First-principles data

formula	symmetry	method	result
rhombohedral CsK₂BiF₆	R3	PBEsol	unit cell volume (hexagonal axes, Z = 3) 654.1 Å³
MgPb2ZnTe4	Pmm2	PBEsol	cell volume 301.9 Å³; number of formula units Z 1; volume per atom 37.73 Å³